Computed values

With r²SCAN, we obtain for the (010) surface of Sr2Ta2O7 (space group Cmcm) an E_vac − E_VBM of 6.74 eV. Calculations on the (0001) surface of Mg3Sb2 (space group P-3m1) with r²SCAN yield an E_vac − E_VBM of 4.08 eV. In experiments on Mg3Sb2 (P-3m1), the surface ionisation energy is 3.8 eV (photoemission threshold).